First-principles data

Calculations on CuIn4AlSe8 (P-42m) with PET-OMat-S (machine-learned potential) yield a lowest ω_opt(Γ) (< 0 if imaginary) of 42.69 cm-1. With HSE06+D3(BJ), we obtain for dehydroxylated pyrophyllite (Al₂Si₄O₁₁) (P1̄, triclinic) a lowest ω_opt(Γ) (< 0 if imaginary) of 79.41 cm-1. With r²SCAN+D3(BJ)-ATM, we obtain for LiVS₃ (Cm, monoclinic) a lowest ω_opt(Γ) (< 0 if imaginary) of 111.2 cm-1, an orientationally averaged electronic relative permittivity ε_r,∞ of 6.108 and an isotropically averaged refractive index n(λ → ∞) of 2.471. Calculations on BaLi₂Te₂ (I4/mmm, tetragonal) with PET-OMat-S+D3(BJ) (machine-learned potential) yield a lowest ω_opt(Γ) (< 0 if imaginary) of 64.17 cm-1. With r2SCAN, we obtain for Sr₃Ag₂Sn₂P₄ (P3̄m1, trigonal) a lowest ω_opt(Γ) (< 0 if imaginary) of -29.39 cm-1. Calculations on CoNb₆ (I4/mmm, tetragonal) with SevenNet-l3i5 (machine-learned potential) yield a lowest ω_opt(Γ) (< 0 if imaginary) of 36.56 cm-1. Calculations on ZrS₂Br₂ (C2/m, monoclinic) (biaxially strained by +2% in the (001) plane) with PET-OMat-S+D3(BJ) (machine-learned potential) yield a lowest ω_opt(Γ) (< 0 if imaginary) of 59.08 cm-1. Calculations on Tl₂LiIrCl₆ (I4/m, tetragonal) with PET-MAD-S 1.6 (machine-learned potential) yield a lowest ω_opt(Γ) (< 0 if imaginary) of 31.38 cm-1. With r²SCAN+D3(BJ), we obtain for TiMoS₂Te₂ (P3m1, trigonal) a lowest ω_opt(Γ) (< 0 if imaginary) of 24.76 cm-1. Calculations on As4Se3 (R-3m) (at 3 GPa) with r²SCAN+D3(BJ) yield a lowest ω_opt(Γ) (< 0 if imaginary) of 37.76 cm-1. Calculations on RbKO (F4̄3m, cubic) with PET-OMat-S (machine-learned potential) yield a lowest ω_opt(Γ) (< 0 if imaginary) of 124.8 cm-1. Calculations on Ac₃O₄Br (P4/mmm, tetragonal) with PBEsol yield a lowest ω_opt(Γ) (< 0 if imaginary) of 34.47 cm-1, an orientationally averaged electronic relative permittivity ε_r,∞ of 4.392, an isotropically averaged refractive index n(λ → ∞) of 2.096 and a linear birefringence (e-ray index minus o-ray index) of -0.112. Calculations on ZrNbW₂N₂ (Amm2, orthorhombic) with MACE-MPA-0 (machine-learned potential) yield a lowest ω_opt(Γ) (< 0 if imaginary) of -46.34 cm-1. Calculations on Ga4Al2PSb5 (P3m1) with SG4 yield a lowest ω_opt(Γ) (< 0 if imaginary) of 30.02 cm-1. Calculations on zinc silicon nitride (I4̄2d, tetragonal) (biaxially strained by -2% in the (110) plane) with PBEsol yield a lowest ω_opt(Γ) (< 0 if imaginary) of 178.1 cm-1, an orientationally averaged electronic relative permittivity ε_r,∞ of 5.226 and an isotropically averaged refractive index n(λ → ∞) of 2.286. Measurements on ZnSiN2 (Pna21) find a refractive index of 2.18 (film, at 676.4 nm, in the basal plane, TM guided mode, assumed to be n_y). With vdW-DF, we obtain for LiYAuAl (F4̄3m, cubic) a lowest ω_opt(Γ) (< 0 if imaginary) of 131.1 cm-1. With HSE06, we obtain for Y2C electride (R-3m) (-0.8% biaxial strain in the (0001) plane) a lowest ω_opt(Γ) (< 0 if imaginary) of 130.0 cm-1. Calculations on Cd₂Hg₂SSe₃ (P3m1, trigonal) with MACE-MPA-0 (machine-learned potential) yield a lowest ω_opt(Γ) (< 0 if imaginary) of 20.99 cm-1. With HSE06, we obtain for Hf3Co4Al (R-3m) a lowest ω_opt(Γ) (< 0 if imaginary) of 108.1 cm-1. Calculations on Ta₄GaSiN₂ (P6̄m2, hexagonal) with PET-OMat-S (machine-learned potential) yield a lowest ω_opt(Γ) (< 0 if imaginary) of 61.63 cm-1. With r2SCAN, we obtain for Mg2PbS3 (P-3m1) (-1% biaxial strain in the (0001) plane) a lowest ω_opt(Γ) (< 0 if imaginary) of 70.37 cm-1, a mean κ_lat (T = 300 K) of 2.487 W m⁻¹ K⁻¹, a κ_ph(300 K) perpendicular to the c axis of 2.597 W m⁻¹ K⁻¹, a c-axis lattice thermal conductivity at 300 K of 2.268 W m⁻¹ K⁻¹ and a direction-averaged lattice contribution to the thermal conductivity at 300 K with every element isotopically pure of 2.503 W m⁻¹ K⁻¹. With PBEsol, we obtain for ZrNiCuAl (F4̄3m, cubic) (biaxially strained by +0.75% in the (001) plane) a lowest ω_opt(Γ) (< 0 if imaginary) of 118.8 cm-1. Calculations on ordered GaP₀.₈As₀.₂ (Imm2, orthorhombic) with GFN1-xTB (tight binding) yield a lowest ω_opt(Γ) (< 0 if imaginary) of 63.70 cm-1. With r2SCAN, we obtain for ordered Hf₀.₂₅Zr₀.₇₅Zn (Im3̄m, cubic) a lowest ω_opt(Γ) (< 0 if imaginary) of 65.01 cm-1. Calculations on ordered Ge₀.₄Sn₀.₆ (R3m, rhombohedral) ((0001) in-plane biaxial strain of +4.5%, no out-of-plane cell relaxation) with PBEsol yield a lowest ω_opt(Γ) (< 0 if imaginary) of 28.78 cm-1. Calculations on MgZr₃N (Pmmm, orthorhombic) (-3.6% strain applied along the [100] axis) with r2SCAN yield a lowest ω_opt(Γ) (< 0 if imaginary) of 121.7 cm-1. With EAM (force field), we obtain for ordered W₀.₅Mo₀.₅Pt₂ (P4/mmm, tetragonal) (uniaxial [001] strain of +2.4%, laterally clamped) a lowest ω_opt(Γ) (< 0 if imaginary) of 39.25 cm-1. With PET-MAD-S 1.6 (machine-learned potential), we obtain for ScTa₅ (P6̄2m, hexagonal) a lowest ω_opt(Γ) (< 0 if imaginary) of 33.42 cm-1. With PET-OMAD-S (machine-learned potential), we obtain for Al₅N₂As₂Sb (R3m, rhombohedral) a lowest ω_opt(Γ) (< 0 if imaginary) of 42.59 cm-1. With PBEsol, we obtain for NiAs-type niobium(II) sulfide (-2% strain applied along the [11̄00] axis) a lowest ω_opt(Γ) (< 0 if imaginary) of 148.4 cm-1. Calculations on Pb2TiSnO6 (P4mm) with PBEsol yield a lowest ω_opt(Γ) (< 0 if imaginary) of -90.28 cm-1, an orientationally averaged electronic relative permittivity ε_r,∞ of 6.769, an isotropically averaged refractive index n(λ → ∞) of 2.602 and a linear birefringence (e-ray index minus o-ray index) of -0.075. Calculations on In₂Al₂PSb₂As (C2, monoclinic) with PET-OMAD-S (machine-learned potential) yield a lowest ω_opt(Γ) (< 0 if imaginary) of 53.48 cm-1.